IrGeP in Pmn2_1, No. 31, (110) surface by r2SCAN → workfunction 4.93 eV